When CO2 in P6222 is calculated with DFT-PBE, the volume of the conventional unit cell is 74.83 Å³ and the number of formula units Z is 3.
When Ca3MoO9Y2 in P-3m1, no. 164 is calculated with PET-OMat-S (machine-learned potential), the volume of the conventional unit cell is 224.0 Å³ and the number of formula units Z is 1.
When Th5SbTe4 in P4/mmm is calculated with r2SCAN+rVV10, the volume of the conventional unit cell is 284.3 Å³ and the number of formula units Z is 1.
We ran DFT-r2SCAN on Mg5Rh6Te in Cmmm, no. 65 and found that its volume of the conventional unit cell (Z = 2) is 360.2 Å³.
When Si7Ti4Zn in I-4m2, no. 119 is calculated with DFT-r2SCAN, the volume of the conventional unit cell is 343.9 Å³ and the number of formula units Z is 2.
We ran SevenNet-0+D3(BJ) (machine-learned potential) on AsBrMg2 in R3m, no. 160 and found that its volume of the conventional unit cell (hexagonal axes) is 336.1 Å³ and its number of atoms in the cell is 12.
When Br6MoNa2 in R-3, no. 148 is calculated with rVV10, the volume of the conventional unit cell (hexagonal axes, 27 atoms) is 768.1 Å³.
When NbZnPt2 in P4/mmm is calculated with r2SCAN+rVV10, the volume of the conventional unit cell is 61.32 Å³ and the number of atoms in the cell is 4.